Computed values

At the HSE06 level, Ga2In2AsP3 in C2 shows a conventional cell volume of 375.8 Å³, a number of atoms in the cell of 16 and a volume per atom of 23.49 Å³.

According to SevenNet-l3i5 (machine-learned potential), VFe2Pt2 in C2/m (remark: doubtful: it relaxed to a cell whose proportions differ from the given one's by over 8%) has a conventional cell volume (Z = 2) of 131.7 Å³.

According to PET-OMAD-S (machine-learned potential), Mo6W5V in Immm has a conventional cell volume of 367.0 Å³ and a number of formula units Z of 2.

According to r2SCAN, GaAgMg2Se2S2 in Fmm2 has a conventional cell volume of 758.1 Å³, a number of formula units Z of 4 and a volume per atom of 23.69 Å³.

According to r2SCANh, Hf4SrN6 in Cmcm has a conventional cell volume of 573.3 Å³, a number of formula units Z of 4 and a volume per atom of 13.03 Å³.

According to PET-OMAD-S (machine-learned potential), PtPd in Pmmn has a conventional cell volume of 58.89 Å³ and a number of atoms in the cell of 4.

According to r2SCAN, Sn2BiKO6 in R3 has a conventional cell volume (hexagonal axes) of 406.8 Å³ and a number of atoms in the cell of 30.

At the r2SCANh level, Mn2GaAl(AsO4)4 in C2 shows a conventional cell volume of 700.8 Å³ and a number of formula units Z of 2.

According to r2SCAN, Pt26Nd9B10 in I4/mmm has a conventional cell volume (Z = 2) of 1469 Å³.

At the HSE06 level, RhTiAs in F-43m shows a conventional cell volume of 198.0 Å³ and a number of formula units Z of 4.

According to r2SCAN, Th5N6 in Cmcm has a conventional cell volume of 756.8 Å³ and a number of atoms in the cell of 44.

At the PET-OMAD-S (machine-learned potential) level, Ba2Zn2Sn in C2/c shows a conventional cell volume of 581.8 Å³, a number of formula units Z of 4 and a volume per atom of 29.09 Å³.

At the r2SCAN level, BiIn5Ag2Ni2 in P3m1 shows a conventional cell volume of 211.6 Å³ and a number of formula units Z of 1.

At the r2SCAN level, CdRh5 in P4/mmm shows a conventional cell volume (Z = 1) of 87.26 Å³ and a volume per atom of 14.54 Å³.

At the MACE-MPA-0 (machine-learned potential) level, CaBa5O6 in C2/m shows a conventional cell volume (24 atoms) of 492.1 Å³.

At the SevenNet-l3i5 (machine-learned potential) level, La5P4Sb in R-3m shows a conventional cell volume (hexagonal axes) of 868.9 Å³ and a number of formula units Z of 3.

According to r2SCAN, Zr2Cs2O5 in C2/m has a conventional cell volume (18 atoms) of 371.9 Å³ and a volume per atom of 20.66 Å³.

At the r2SCAN level, NbSiC2 in P63mc shows a conventional cell volume (8 atoms) of 98.44 Å³.

According to PBEsol, Al3Ir in R-3m has a conventional cell volume (hexagonal axes, Z = 3) of 181.2 Å³.

According to r2SCAN, MgAlO4B in Pmc21 has a conventional cell volume (28 atoms) of 246.4 Å³ and a volume per atom of 8.800 Å³.

At the rSCAN level, TaCs3O4 in I-42m shows a conventional cell volume of 441.5 Å³ and a number of atoms in the cell of 16.

At the SG4 level, InCu2Mg3 in P4/mmm shows a conventional cell volume of 105.1 Å³ and a number of atoms in the cell of 6.

At the r2SCAN+rVV10 level, Ga2MgGeN4 in I-4 shows a conventional cell volume (Z = 2) of 184.5 Å³ and a volume per atom of 11.53 Å³.

At the r2SCAN level, ringwoodite (dimagnesium silicate) shows a conventional cell volume (Z = 8) of 523.9 Å³.

According to SevenNet-l3i5 (machine-learned potential), Y2LuScO6 in P-6m2 has a conventional cell volume (Z = 1) of 143.6 Å³.

At the SevenNet-l3i5 (machine-learned potential) level, MgTe (magnesium telluride) in Fm-3m shows a conventional cell volume of 213.4 Å³, a number of atoms in the cell of 8 and a volume per atom of 26.68 Å³.

According to r2SCAN, VWO6H in P1 has a conventional cell volume of 101.6 Å³ and a number of atoms in the cell of 9.

At the PBEsol level, CdZnTe2 in R3m shows a conventional cell volume (hexagonal axes) of 369.5 Å³ and a number of formula units Z of 3.

At the HSE06+D3(BJ) level, HfZrSnS6 in R3 shows a conventional cell volume (hexagonal axes, 27 atoms) of 585.0 Å³.

According to r2SCAN+rVV10, RbN2H6Te in C2/c has a conventional cell volume of 547.2 Å³ and a number of atoms in the cell of 40.

At the r2SCAN level, Hf4CO in I41md shows a conventional cell volume (24 atoms) of 378.0 Å³.

According to r2SCAN+rVV10, Cd2Sr3As2Se2 in Pnnm has a conventional cell volume of 505.8 Å³ and a number of atoms in the cell of 18.